DFT results

At the r2SCAN meta-GGA level, monoclinic BaO6RuSr2 [No. 14] shows a C44 of 36.1 GPa, a C55 of 40.9 GPa, a C66 of 29.9 GPa, a C15 of -1.5 GPa, a C25 of -16.5 GPa and a C35 of 17.0 GPa. According to r2SCAN meta-GGA, monoclinic InLa4Ni [No. 11] has a C11 of 49.1 GPa, a C12 of 18.5 GPa, a C13 of 23.4 GPa, a C22 of 56.2 GPa, a C23 of 19.1 GPa and a C33 of 65.1 GPa. At the r2SCAN meta-GGA level, monoclinic K3LiNa2O6Te [No. 9] shows a C44 of 18.4 GPa, a C55 of 53.4 GPa, a C66 of 26.9 GPa, a C15 of 6.2 GPa, a C25 of -0.1 GPa and a C35 of 1.6 GPa. At the r2SCAN meta-GGA level, orthorhombic AgGeRhS4 [No. 74] shows a C11 of 147 GPa, a C12 of 60.2 GPa, a C13 of 75.6 GPa, a C22 of 159 GPa, a C23 of 77.9 GPa and a C33 of 130 GPa. At the r2SCAN meta-GGA level, YAgZn2 [Fm-3m] shows a C11 of 111 GPa, a C12 of 68.8 GPa and a C44 of 38.2 GPa. At the r2SCAN+rVV10 level, monoclinic C3H10CdNO7P [No. 9] shows a C11 of 47.7 GPa, a C12 of 23.0 GPa, a C13 of 24.8 GPa, a C22 of 61.0 GPa, a C23 of 33.9 GPa and a C33 of 72.4 GPa. At the r2SCAN+rVV10 level, monoclinic CLa6N2 [No. 12] shows a C44 of 18.9 GPa, a C55 of 28.3 GPa, a C66 of 15.6 GPa, a C15 of 2.0 GPa, a C25 of 10.5 GPa and a C35 of 9.9 GPa. According to r2SCAN meta-GGA, CuMg2IrO6 [P1] has a C44 of 59.3 GPa, a C55 of 76.8 GPa, a C66 of 78.5 GPa, a C14 of -0.6 GPa, a C15 of 1.3 GPa and a C16 of 7.5 GPa.